First-principles data

Formula & Method & Remark & Result \\
\hline
amorphous Ge26Te67Se7 & r2SCAN+rVV10 & a learned potential made the glass; this method failed its lab check; its conductivities tend to be low & AF thermal conductivity at 600 K 0.128 W/(m·K) \\
non-crystalline Sn–Al–O (27 at.% Sn, 7.6 at.% Al and 65.4 at.% O) & r2SCAN+rVV10 & a learned potential made the glass; this method failed its lab check; its conductivities tend to be low & AF thermal conductivity at 600 K 0.959 W/(m·K) \\
non-crystalline GeSbTe (atomic ratio Ge:Sb:Te = 19:49:32) & r2SCAN+rVV10 & a learned potential made the glass; this method failed its lab check; its conductivities tend to be low & AF thermal conductivity at 100 K 0.154 W/(m·K); AF thermal conductivity at 150 K 0.161 W/(m·K); AF thermal conductivity at 200 K 0.163 W/(m·K); AF thermal conductivity at 250 K 0.164 W/(m·K); AF thermal conductivity at 400 K 0.165 W/(m·K); AF thermal conductivity at 500 K 0.166 W/(m·K) \\
amorphous B59H41 at 1.820 g/cm³ & r2SCAN+rVV10 & a learned potential made the glass; the glass is under strong stress; this method failed its lab check; its conductivities tend to be low & AF thermal conductivity at 600 K 1.09 W/(m·K) \\
non-crystalline GaTeSe (atomic ratio Ga:Te:Se = 14:22:64) & r2SCAN+rVV10 & a learned potential made the glass; this method failed its lab check; its conductivities tend to be low & AF thermal conductivity at 600 K 0.149 W/(m·K) \\
non-crystalline GeTeSe (atomic ratio Ge:Te:Se = 35:27:38) & r2SCAN+rVV10 & a learned potential made the glass; this method failed its lab check; its conductivities tend to be low & AF thermal conductivity at 100 K 0.126 W/(m·K); AF thermal conductivity at 150 K 0.133 W/(m·K); AF thermal conductivity at 200 K 0.136 W/(m·K); AF thermal conductivity at 250 K 0.138 W/(m·K); AF thermal conductivity at 400 K 0.140 W/(m·K); AF thermal conductivity at 500 K 0.140 W/(m·K) \\
non-crystalline SiC0.266 (2.414 g/cc) & r2SCAN+rVV10 & a learned potential made the glass; this method failed its lab check; its conductivities tend to be low & AF thermal conductivity at 600 K 0.823 W/(m·K) \\
non-crystalline Si–La–Al–O–N (23 at.% Si, 12.8 at.% La, 1.9 at.% Al, 50.4 at.% O and 11.8 at.% N) & r2SCAN+rVV10 & a learned potential made the glass; this method failed its lab check; its conductivities tend to be low & AF thermal conductivity at 100 K 0.348 W/(m·K); AF thermal conductivity at 150 K 0.473 W/(m·K); AF thermal conductivity at 200 K 0.564 W/(m·K); AF thermal conductivity at 250 K 0.630 W/(m·K); AF thermal conductivity at 400 K 0.746 W/(m·K); AF thermal conductivity at 500 K 0.787 W/(m·K) \\